Compound, Symmetry, Method, Result
Pb3SSe2, No. 12, r2SCAN, volume of the conventional unit cell (12 atoms) 342.6 Å³
Cu6Ti3W5, No. 123, PBE, volume of the conventional unit cell 204.7 Å³; number of formula units Z 1; volume per atom 14.62 Å³
BaGe2Pd, No. 63, r2SCAN, conventional cell volume 377.0 Å³; number of atoms in the cell 16
MoSi2, Fm-3m, PBEsol, unit cell volume (12 atoms) 195.0 Å³
Au2In3Ni6Pd, No. 156, PBEsol, conventional cell volume (Z = 1) 171.5 Å³
Al3As4PSb2, No. 44, PBEsol, volume of the conventional unit cell 520.7 Å³; number of atoms in the cell 20
BaF7Nb, No. 11, r2SCAN, volume of the unit cell 261.5 Å³; number of atoms in the cell 18
Ga5InN6, No. 8, LDA, conventional cell volume (Z = 2) 284.3 Å³; volume per atom 11.85 Å³
C4H5BrAtN3, P-1, r2SCAN+D3(BJ), unit cell volume (Z = 2) 401.7 Å³
Mg7In, P-6m2, PBEsol, unit cell volume (Z = 1) 178.8 Å³
Bi2Ca4O2Sr, No. 25, r2SCAN, unit cell volume 227.1 Å³; number of formula units Z 1
CLu2NSc6, No. 225, r2SCAN, unit cell volume 808.6 Å³; number of formula units Z 4
Al2CsAgO4, P-6m2, PBEsol, volume of the conventional unit cell (Z = 1) 104.0 Å³
P2Te6TiV, No. 5, rVV10, unit cell volume 581.5 Å³; number of atoms in the cell 20
ordered Mg0.25Hg0.75S0.25Te0.75, No. 160, r2SCAN, cell volume V (hexagonal axes) 784.2 Å³; number of atoms in the cell 24
K2SnTe3, No. 64, HSE06, cell volume (48 atoms) 1791 Å³
Cl2H4MgO2, No. 12, r2SCAN, cell volume V 226.8 Å³; number of formula units Z 2
GaAlP2, P-4m2, PBEsol, conventional cell volume (8 atoms) 162.3 Å³
Ag2CdGeSe3S, Cm, PET-MAD-S 1.6+D3(BJ) (machine-learned potential), cell volume (Z = 2) 399.4 Å³
Ga3AlPAs3, Amm2, PBEsol, cell volume 352.8 Å³; number of atoms in the cell 16
InSb2Sc, No. 1, r2SCAN+rVV10, unit cell volume (Z = 20) 2372 Å³
LaPRh, No. 109, HSE06, volume of the unit cell (Z = 4) 243.3 Å³
cadmoselite (CdSe), -, r2SCAN, conventional cell volume (Z = 2) 115.5 Å³
Al2N2Ti3V, No. 156, r2SCAN, unit-cell volume (Z = 1) 101.2 Å³